{"formula": "FeHg7As8P8", "sg": "P1", "xc": "r2SCAN+rVV10", "volumetric mass density [g/cm³]": 6.87, "energy relative to the most stable decomposition products [meV/atom]": 212, "E_coh [eV per atom]": 2.49, "density of states at the Fermi energy [per eV per atom]": 0.17}
{"formula": "FeCoZr metallic glass (atomic ratio Fe:Co:Zr = 45:36:19)", "xc": "DFT-r2SCAN", "remark": "a learned potential made the glass", "gravimetric density [g/cm³]": 7.800, "mean coordination number ⟨r⟩": 12.565, "average bond length [Å]": 2.687, "formation energy per atom (E_form) [eV per atom]": -0.009}
{"formula": "SnIrS₄", "sg": "C2/m, no. 12", "xc": "r2SCAN+rVV10", "volumetric mass density [g/cm³]": 5.31, "energy relative to the most stable decomposition products [meV/atom]": 43, "E_coh [eV per atom]": 4.38}
{"formula": "Cu₄Ge", "sg": "Imma, no. 74", "xc": "DFT-r2SCAN", "volumetric mass density [g/cm³]": 8.82}
{"formula": "BiTh₂N₂", "sg": "I4/mmm, no. 139", "xc": "DFT-r2SCAN", "volumetric mass density [g/cm³]": 9.94, "energy relative to the most stable decomposition products [meV/atom]": -171, "E_coh [eV per atom]": 6.47, "density of states at the Fermi energy [per eV per atom]": 0.16, "experimental value": "density 10.3 g/cm³ (U2N2Sb type, body-centered tetragonal, X-ray density)"}
{"formula": "Zn₂GeTe₄", "sg": "I4̄2m, no. 121", "xc": "r2SCAN+rVV10", "volumetric mass density [g/cm³]": 5.60, "energy relative to the most stable decomposition products [meV/atom]": 17, "E_coh [eV per atom]": 2.80}
{"formula": "GaSiO₂", "sg": "R3̄m, no. 166", "xc": "DFT-r2SCAN", "volumetric mass density [g/cm³]": 4.14, "energy relative to the most stable decomposition products [meV/atom]": 328, "E_coh [eV per atom]": 5.24, "density of states at the Fermi energy [per eV per atom]": 0.10}
{"formula": "Cd₄BeO₅", "sg": "Pca2₁, no. 29", "xc": "DFT-r2SCAN", "volumetric mass density [g/cm³]": 7.54, "energy relative to the most stable decomposition products [meV/atom]": 32, "E_coh [eV per atom]": 3.80, "density of states at the Fermi energy [per eV per atom]": 0.01}
{"formula": "Ni5Al", "sg": "P4/mmm", "xc": "DFT-PBEsol", "volumetric mass density [g/cm³]": 8.186, "average distance from each atom to its closest neighbor [Å]": 2.410, "unit-cell parameter a [Å]": 2.877, "c [Å]": 7.851, "mean distance d_avg of the 10 nearest atoms from the Ni site [Å]": 2.452}
{"formula": "HPC-Bi₂O₃", "case": "without spin polarization", "xc": "DFT-r2SCAN", "volumetric mass density [g/cm³]": 10.15, "E_coh [eV per atom]": 3.85, "experimental value": "Bi2O3 (P21/c): cohesive energy 3.61 eV per atom (heats of formation); Bi2O3 (phase not stated): density 9.044 g/cm³ (from fused basic nitrate)"}
{"formula": "Th2Nb2C3", "sg": "C2/m", "xc": "DFT-r2SCAN", "volumetric mass density [g/cm³]": 9.48, "E_coh [eV per atom]": 7.26, "density of states at the Fermi energy [per eV per atom]": 0.37}
{"formula": "a-GeSeS (atomic ratio Ge:Se:S = 44:36:20)", "xc": "r2SCAN+rVV10", "remark": "a learned potential made the glass", "gravimetric density [g/cm³]": 4.150, "Young's modulus (Y) [GPa]": 25.344, "mean coordination number ⟨r⟩": 2.867, "average bond length [Å]": 2.403, "formation energy per atom (E_form) [eV per atom]": -0.172}
{"formula": "Ce₂Cu₂Hg", "sg": "Cmmm, no. 65", "xc": "DFT-r2SCAN", "volumetric mass density [g/cm³]": 8.81, "energy relative to the most stable decomposition products [meV/atom]": 3, "E_coh [eV per atom]": 3.52, "density of states at the Fermi energy [per eV per atom]": 0.93}
{"formula": "Co₇Ir", "sg": "Fm3̄m, no. 225", "xc": "DFT-r2SCAN", "volumetric mass density [g/cm³]": 10.91, "E_coh [eV per atom]": 5.01, "density of states at the Fermi energy [per eV per atom]": 0.68}
{"formula": "Ca2Ge3", "sg": "C2/m", "xc": "DFT-r2SCAN", "volumetric mass density [g/cm³]": 4.041, "average distance from each atom to its closest neighbor [Å]": 2.694, "unit-cell parameter a [Å]": 6.043, "lattice constant b [Å]": 5.937, "c [Å]": 6.878, "β angle of the conventional unit cell [deg]": 97.05}
{"formula": "ZrWCuSi metallic glass (atomic ratio Zr:W:Cu:Si = 34:24:23:19)", "xc": "DFT-r2SCAN", "remark": "a learned potential made the glass", "gravimetric density [g/cm³]": 9.299, "mean coordination number ⟨r⟩": 12.037, "average bond length [Å]": 2.881, "formation energy per atom (E_form) [eV per atom]": -0.134}